Within r²SCAN shifted to the HSE06 gap + spin-orbit coupling, rhombohedral Sr$_{3}$Bi$_{2}$Se$_{6}$ (R-3m, no. 166) is found to have a calculated blueshift of the absorption onset from the bandgap of 0.04 eV, a photon energy at which the direct absorption coefficient reaches 10 μm⁻¹ of 1.69 eV, an α$_{dir}$(589 nm) of 17 per μm and a theoretical maximum power conversion efficiency of a 0.5 μm thick solar cell from direct absorption of 19.8 %.